| Crystal | Space group | Method | Result |
|---|---|---|---|
| Cs$_2$Zr(BO$_3$)$_2$ | R$\bar{3}$m, rhombohedral | Boltzmann equation in r²SCAN | Wigner coherence term as a fraction of the total lattice thermal conductivity at 300 K (r2SCAN, Boltzmann transport) 12.00 %; r2SCAN+rVV10 anisotropy ratio (max/min) of the lattice thermal conductivity at 300 K 3.01; lattice thermal conductivity along the least conductive direction at 300 K (BTE, r2SCAN) 1.03 W m⁻¹ K⁻¹; mean phonon Γ/ω (r2SCAN+vdW, 300 K) 3.1 %; r2SCAN BTE lattice thermal conductivity at 300 K, averaged over x, y and z 2.40 W m⁻¹ K⁻¹ |
| BeCdSn2P4 | I-4 | Boltzmann equation in r²SCAN | Wigner coherence term as a fraction of the total lattice thermal conductivity at 300 K (r2SCAN, Boltzmann transport) 0.28 %; κ$_L$,max/κ$_L$,min (r2SCAN, 300 K) 1.08; smallest principal value of the lattice thermal conductivity tensor at 300 K calculated with the r²SCAN functional 17.21 W m⁻¹ K⁻¹; mean fractional phonon linewidth ⟨Γ/ω⟩ at T = 300 K from r²SCAN 0.5 %; r2SCAN BTE lattice thermal conductivity at 300 K, averaged over x, y and z 18.16 W m⁻¹ K⁻¹ |
| YBiO$_4$ | P2/c, monoclinic | Boltzmann equation in r²SCAN | Wigner coherence term as a fraction of the total lattice thermal conductivity at 300 K (r2SCAN, Boltzmann transport) 9.55 %; κ$_{ph}$ anisotropy ratio (max/min, 300 K, r2SCAN-BTE) 1.61; lattice thermal conductivity along the least conductive direction at 300 K (BTE, r2SCAN) 2.71 W m⁻¹ K⁻¹; mean relative phonon linewidth at 300 K (BTE, r2SCAN) 2.91 %; r2SCAN BTE lattice thermal conductivity at 300 K, averaged over x, y and z 3.55 W m⁻¹ K⁻¹ |
| trimagnesium dinitride (Mg$_3$N$_2$) | Ia$\bar{3}$, cubic | Boltzmann equation in r²SCAN | Wigner coherence term as a fraction of the total lattice thermal conductivity at 300 K (r2SCAN, Boltzmann transport) 7.22 %; κ$_{ph}$ anisotropy ratio (max/min, 300 K, r2SCAN-BTE) 1.00; lattice thermal conductivity along the least conductive direction at 300 K (BTE, r2SCAN) 14.47 W m⁻¹ K⁻¹; mean relative phonon linewidth at 300 K (BTE, r2SCAN) 1.07 %; r2SCAN BTE lattice thermal conductivity at 300 K, averaged over x, y and z 14.47 W m⁻¹ K⁻¹; isotropically averaged lattice contribution to the thermal conductivity for a crystallite size of 20 nm at 300 K (DFT, r2SCAN) 4.74 W m⁻¹ K⁻¹ |
| Sc$_3$GeN$_2$ | P6$_3$/mmc, hexagonal | Boltzmann equation in r²SCAN | Wigner coherence term as a fraction of the total lattice thermal conductivity at 300 K (r2SCAN, Boltzmann transport) 2.78 %; mean relative phonon linewidth at 300 K (BTE, r2SCAN) 2.22 % |
| Zn3Sn2O7 | Cmc21 | Boltzmann equation in r²SCAN | Wigner coherence term as a fraction of the total lattice thermal conductivity at 300 K (r2SCAN, Boltzmann transport) 10.11 %; κ$_{ph}$ anisotropy ratio (max/min, 300 K, r2SCAN-BTE) 1.04; lattice thermal conductivity along the least conductive direction at 300 K (BTE, r2SCAN) 5.84 W m⁻¹ K⁻¹; mean fractional phonon linewidth ⟨Γ/ω⟩ at T = 300 K from r²SCAN 2.1 %; mean phonon thermal conductivity at 300 K calculated with the r2SCAN functional 5.99 W m⁻¹ K⁻¹ |
| LiAlSi | F-43m | Boltzmann equation in r²SCAN | Wigner coherence term as a fraction of the total lattice thermal conductivity at 300 K (r2SCAN, Boltzmann transport) 6.73 %; κ$_{ph}$ anisotropy ratio (max/min, 300 K, r2SCAN-BTE) 1.00; lattice thermal conductivity along the least conductive direction at 300 K (BTE, r2SCAN) 4.58 W m⁻¹ K⁻¹; mean relative phonon linewidth at 300 K (BTE, r2SCAN) 5.73 %; r2SCAN BTE lattice thermal conductivity at 300 K, averaged over x, y and z 4.58 W m⁻¹ K⁻¹ |
| Ga$_4$SnSb$_2$Te | I$\bar{4}$2m, tetragonal | Boltzmann equation in r²SCAN | Wigner coherence term as a fraction of the total lattice thermal conductivity at 300 K (r2SCAN, Boltzmann transport) 0.99 %; κ$_{ph}$ anisotropy ratio (max/min, 300 K, r2SCAN-BTE) 1.12; lattice thermal conductivity along the least conductive direction at 300 K (BTE, r2SCAN) 12.64 W m⁻¹ K⁻¹; mean relative phonon linewidth at 300 K (BTE, r2SCAN) 0.71 %; mean phonon thermal conductivity at 300 K calculated with the r2SCAN functional 13.7 W m⁻¹ K⁻¹ |
| Cs$_2$Li$_2$HfO$_4$ | Cmce, orthorhombic | Boltzmann equation in r²SCAN | Wigner coherence term as a fraction of the total lattice thermal conductivity at 300 K (r2SCAN, Boltzmann transport) 47.00 %; κ$_{ph}$ anisotropy ratio (max/min, 300 K, r2SCAN-BTE) 1.37; lattice thermal conductivity along the least conductive direction at 300 K (BTE, r2SCAN) 0.59 W m⁻¹ K⁻¹; mean relative phonon linewidth at 300 K (BTE, r2SCAN) 6.60 %; mean phonon thermal conductivity at 300 K calculated with the r2SCAN functional 0.67 W m⁻¹ K⁻¹ |
| Sr$_3$SbBO$_3$ | P6$_3$/mmc, hexagonal | Boltzmann equation in r²SCAN+rVV10 | Wigner coherence term as a fraction of the total lattice thermal conductivity at 300 K (r2SCAN, Boltzmann transport) 4.13 %; κ$_{ph}$ anisotropy ratio (max/min, 300 K, r2SCAN-BTE) 1.05; lattice thermal conductivity along the least conductive direction at 300 K (BTE, r2SCAN) 3.18 W m⁻¹ K⁻¹; mean relative phonon linewidth at 300 K (BTE, r2SCAN) 1.87 %; average lattice thermal conductivity at 300 K (r2SCAN+rVV10) 3.28 W m⁻¹ K⁻¹ |
| Tl4NpO5 | I4/m | Boltzmann equation in r²SCAN+rVV10 | Wigner coherence term as a fraction of the total lattice thermal conductivity at 300 K (r2SCAN, Boltzmann transport) 19.57 %; mean relative phonon linewidth at 300 K (BTE, r2SCAN) 7.31 % |
| CuHg2AlTe4 | Pmn21 | Boltzmann equation in r²SCAN+rVV10 | Wigner coherence term as a fraction of the total lattice thermal conductivity at 300 K (r2SCAN, Boltzmann transport) 7.90 %; κ$_{ph}$ anisotropy ratio (max/min, 300 K, r2SCAN-BTE) 1.66; lattice thermal conductivity along the least conductive direction at 300 K (BTE, r2SCAN) 0.83 W m⁻¹ K⁻¹; mean relative phonon linewidth at 300 K (BTE, r2SCAN) 4.37 %; r2SCAN BTE lattice thermal conductivity at 300 K, averaged over x, y and z 1.07 W m⁻¹ K⁻¹ |
| Zn$_2$Sn$_2$SbAs$_3$ | C2, monoclinic | Boltzmann equation in r²SCAN+rVV10 | Wigner coherence term as a fraction of the total lattice thermal conductivity at 300 K (r2SCAN, Boltzmann transport) 0.82 %; κ$_{ph}$ anisotropy ratio (max/min, 300 K, r2SCAN-BTE) 1.08; lattice thermal conductivity along the least conductive direction at 300 K (BTE, r2SCAN) 12.46 W m⁻¹ K⁻¹; mean relative phonon linewidth at 300 K (BTE, r2SCAN) 1.04 %; average lattice thermal conductivity at 300 K (r2SCAN+rVV10) 13.0 W m⁻¹ K⁻¹ |
| Zn$_4$Te$_3$S | R3m, rhombohedral | Boltzmann equation in r²SCAN | Wigner coherence term as a fraction of the total lattice thermal conductivity at 300 K (r2SCAN, Boltzmann transport) 3.00 %; κ$_{ph}$ anisotropy ratio (max/min, 300 K, r2SCAN-BTE) 1.00; lattice thermal conductivity along the least conductive direction at 300 K (BTE, r2SCAN) 6.50 W m⁻¹ K⁻¹; mean relative phonon linewidth at 300 K (BTE, r2SCAN) 3.10 %; mean phonon thermal conductivity at 300 K calculated with the r2SCAN functional 6.5 W m⁻¹ K⁻¹ |
| Ba$_4$In$_2$Te$_2$Se$_5$ | P4/mbm, tetragonal | Boltzmann equation in r²SCAN | Wigner coherence term as a fraction of the total lattice thermal conductivity at 300 K (r2SCAN, Boltzmann transport) 14.10 %; κ$_{ph}$ anisotropy ratio (max/min, 300 K, r2SCAN-BTE) 1.02; lattice thermal conductivity along the least conductive direction at 300 K (BTE, r2SCAN) 0.83 W m⁻¹ K⁻¹; mean relative phonon linewidth at 300 K (BTE, r2SCAN) 2.18 %; r2SCAN BTE lattice thermal conductivity at 300 K, averaged over x, y and z 0.84 W m⁻¹ K⁻¹ |